Computed values

PBEsol gives Sc3Ir4Zn [R-3m, no. 166] a unit cell volume (hexagonal axes, Z = 3) of 371.1 Å³. PBE gives NbV [Cmmm, no. 65] a unit cell volume of 63.58 Å³ and a number of formula units Z of 2. rev-vdW-DF2 predicts that KNa2BN2 [I4/mmm, no. 139] has a volume of the unit cell of 182.9 Å³ and a number of formula units Z of 2. r2SCAN+SOC gives Zr4RhGe [I422] a cell volume of 237.7 Å³ and a number of atoms in the cell of 12. SCAN+rVV10 predicts that Hg2SnGeP4 [I-4, no. 82] has a volume of the conventional unit cell of 374.6 Å³ and a number of formula units Z of 2. r2SCAN gives Gd2NF3 [Ibam] a volume of the unit cell (Z = 4) of 371.3 Å³. r2SCAN+U+rVV10 predicts that CrVF8 [P-1] has a unit-cell volume of 263.2 Å³ and a number of atoms in the cell of 20. r2SCAN predicts that NaLi2IrCl6 [R3, no. 146] has a volume of the unit cell (hexagonal axes) of 615.6 Å³, a number of atoms in the cell of 30 and a volume per atom of 20.52 Å³. PBEsol predicts that ZnGe2O5 [Cmcm] has a volume of the unit cell of 345.7 Å³ and a number of atoms in the cell of 32. PBEsol gives 2H-gallium phosphide a cell volume V (4 atoms) of 80.40 Å³ and a volume per atom of 20.10 Å³. r2SCAN-L gives MoCr7 [I4/mmm, no. 139] a cell volume of 190.3 Å³, a number of atoms in the cell of 16 and a volume per atom of 11.89 Å³. r2SCAN predicts that Ti4Ir7Ge6 [Im-3m, no. 229] has a unit-cell volume (Z = 2) of 515.4 Å³. LDA predicts that YHBrI [P6_3mc, no. 186] has a volume of the conventional unit cell (Z = 2) of 180.8 Å³. PBEsol gives ZrNbNi2Ge4 [P4mm, no. 99] a cell volume (Z = 1) of 121.2 Å³. LDA gives WSi2 [P6/mmm] a unit cell volume of 40.64 Å³, a number of atoms in the cell of 3 and a volume per atom of 13.55 Å³. r2SCAN+rVV10 gives Ba6PSe2Cl3 [C2/m, no. 12] a unit cell volume of 809.0 Å³ and a number of atoms in the cell of 24. BLYP predicts that brownmillerite-type Sr2Co2O5 [Ima2, no. 46] has a volume of the conventional unit cell of 498.2 Å³ and a number of atoms in the cell of 36. r2SCAN gives Ag3Te [Pm-3m, no. 221] a volume of the unit cell of 80.47 Å³ and a number of formula units Z of 1. LDA gives CaCu2As2 [P-3m1, no. 164] a conventional cell volume of 91.19 Å³ and a number of atoms in the cell of 5. PET-OMAD-S (machine-learned potential) gives Sc5SbAs4 [Immm] a unit-cell volume of 414.8 Å³, a number of atoms in the cell of 20 and a volume per atom of 20.74 Å³. r2SCAN+D4 predicts that LiLu2CuSe4 [P2_1/m, no. 11] has a volume of the conventional unit cell of 362.7 Å³, a number of formula units Z of 2 and a volume per atom of 22.67 Å³. r2SCAN+D3(BJ)-ATM predicts that silver gallium telluride (AgGaTe2) [C2, no. 5] has a unit cell volume of 242.2 Å³, a number of atoms in the cell of 8 and a volume per atom of 30.28 Å³. Stillinger-Weber (force field) gives HgTe [F-43m] a unit cell volume of 269.6 Å³ and a number of formula units Z of 4. PBEsol gives orthorhombic Ti3Sn a unit cell volume (16 atoms) of 276.8 Å³ and a volume per atom of 17.30 Å³. r2SCAN gives Sr3Pt3Zn [Cmcm, no. 63] a unit cell volume (Z = 4) of 685.7 Å³. PET-MAD-S 1.6 (machine-learned potential) gives BaCd2PAs [P4mm] a unit cell volume (Z = 1) of 150.4 Å³ and a volume per atom of 30.09 Å³. PET-MAD-S 1.6 (machine-learned potential) predicts that AlB2-type yttrium disilicide has a unit-cell volume (Z = 1) of 57.55 Å³. PBE predicts that NaLu(IO3)4 [P1, no. 1] has a unit cell volume (18 atoms) of 305.3 Å³ and a volume per atom of 16.96 Å³. r2SCAN+rVV10 gives NaCuFe2S4 [Cm] a volume of the unit cell of 341.3 Å³ and a number of atoms in the cell of 16. r2SCAN predicts that LaCr3 [I4/mmm, no. 139] has a conventional cell volume (Z = 24) of 1947 Å³. PET-OMAD-S (machine-learned potential) predicts that Y2W2Se9 [P-1, no. 2] has a volume of the unit cell (26 atoms) of 633.5 Å³. r2SCAN+rVV10 predicts that Tl3S2 [P2_1/m, no. 11] has a cell volume V of 573.0 Å³, a number of formula units Z of 4 and a volume per atom of 28.65 Å³.